Calculated properties

| formula | space group | system | method | remark | result |
|---|---|---|---|---|---|
| claudetite I (As2O3) | - | - | HSE06+D3 | - | magnetic moment 0.00 Bohr magnetons per atom |
| rutile SnO2 | - | C-on-O substitution (CO) | hybrid DFT (HSE06) | - | metastable E(3+/2+) - E_VBM 0.83 eV; metastable E_CBM - E(3+/2+) 2.01 eV; metastable E(0/-) - E_VBM 2.10 eV; metastable E_CBM - E(0/-) 0.74 eV |
| MgTi3N4 | No. 221 | - | DFT (r2SCAN) | - | rms electron velocity at the Fermi level 6.86 10⁵ m/s; a-axis plasma energy ħω_p 5.58 eV; b-axis plasma frequency 5.58 eV; intraband plasma frequency for c-axis polarisation 5.58 eV |
| Ba2Si5N8 | Pmn21 | Si vacancy, site 2a at 0 0.6 0.47, in the growth that favours it most | r2SCAN with HSE06 band edges | further charges may be stable | defect formation energy ΔHD,q (q = +2, EF = EV) 5.71 eV; defect formation energy ΔHD,q (q = +1, EF = EV) 6.49 eV; defect formation energy ΔHD,q (q = 0, EF = EV) 7.66 eV; defect formation energy ΔHD,q (q = -1, EF = EV) 8.78 eV; defect formation energy ΔHD,q (q = -2, EF = EV) 10.82 eV; defect formation energy ΔHD,q (q = -3, EF = EV) 12.86 eV |
| Sc12NbC7 | R-3 | - | DFT (r2SCAN) | - | elastic constant C15 -3.9 GPa |
| ZrAuAl | No. 216 | - | DFT (r2SCAN) | - | magnetic moment 0.00 Bohr magnetons per atom |
| YBO2Se | Cmc21 | at 300 K | DFT (r2SCAN) | - | CV 1.50 MJ/(m³ K) |
| Mo3Pt2N | P4132 | - | DFT (r2SCAN) | - | molybdenum 4d occupation number per atom 5.0; occupied Mo 4d band center relative to the Fermi level -3.14 eV; platinum 5d occupation number per atom 8.8; occupied Pt 5d band center relative to the Fermi level -4.24 eV; nitrogen 2p occupation number per atom 4.0; occupied N 2p band center relative to the Fermi level -6.07 eV |
| Li3AlBi2 | No. 72 | - | DFT (r2SCAN) | - | c-axis hole effective mass 0.18 m0; hole effective mass along [100] 0.33 m0; mh* along b 0.69 m0 |
| K2MnGe3O8 | No. 160 | - | hybrid DFT (HSE06) | - | maximum local magnetic moment 4.06 μB; net magnetization 0.00 T; energy of the lowest non-ferromagnetic order relative to the ferromagnetic state -3 meV per magnetic atom |
| Mg2Al17 | R-3m | - | DFT (r2SCAN) | - | atomic volume 17.8 Å³ per atom |
| Cu8As2P | Immm | - | DFT (r2SCAN) | - | reflectance at a wavelength of 450 nm 43 %; reflectance at a wavelength of 550 nm 54 %; reflectance at a wavelength of 633 nm 57 %; reflectance at a wavelength of 650 nm 57 % |